Calculations on InCuSb (F4̄3m) with HSE12+SOC yield a unit cell volume (12 atoms) of 268.4 Å³.
With r²SCAN, we obtain for Na2As2SeS3 (P1) a unit-cell volume of 195.5 Å³ and a number of formula units Z of 1.
Calculations on Mg₂ScPd₃ (P4/mmm) with PET-OMAD-S (machine-learned potential) yield a unit cell volume (6 atoms) of 97.37 Å³.
Calculations on Ra2SrPoO6 (R-3) with r²SCAN yield a unit-cell volume (hexagonal axes, 30 atoms) of 522.9 Å³.
Calculations on Sc₄AgZn₅ (P4/mmm) with MACE-MPA-0 (machine-learned potential) yield a unit cell volume of 181.1 Å³ and a number of atoms in the cell of 10.
Calculations on CaLaZn₄ (Imm2) with r²SCAN yield a volume of the unit cell of 258.8 Å³ and a number of atoms in the cell of 12.
With r²SCAN+U, we obtain for MnGeO₄ (P2₁/c) a volume of the unit cell (12 atoms) of 111.7 Å³.
Calculations on NiTiS3 (R-3) with r²SCAN yield a cell volume V (hexagonal axes, 30 atoms) of 522.0 Å³.
With r²SCAN, we obtain for PdHf₂O₆ (Pbcn) a unit cell volume (36 atoms) of 424.1 Å³.
Calculations on Kr (P6₃/mmc) with PET-OMAD-S+D3(BJ) (machine-learned potential) yield a unit-cell volume of 276.6 Å³ and a number of atoms in the cell of 2.
With AM05, we obtain for NaAgCdS₂ (P3m1) a cell volume V (5 atoms) of 106.0 Å³.
With AM05, we obtain for defect chalcopyrite HgIn₂Se₄ a unit cell volume (14 atoms) of 407.5 Å³.
With r²SCAN, we obtain for Zr₂Nb₄Mn₇ (R3̄m) a unit cell volume (hexagonal axes, Z = 3) of 628.7 Å³.
With PBEsol+D3(BJ), we obtain for SbGa3N2As2 (P3m1) a unit cell volume of 130.7 Å³, a number of atoms in the cell of 8 and a volume per atom of 16.33 Å³.
With r²SCAN, we obtain for EuYbPCl (P3̄m1) a conventional cell volume of 205.6 Å³, a number of atoms in the cell of 8 and a volume per atom of 25.70 Å³.
Calculations on NaPO₃ (R3̄c) with PBEsol yield a volume of the conventional unit cell (hexagonal axes) of 245.4 Å³ and a number of formula units Z of 6.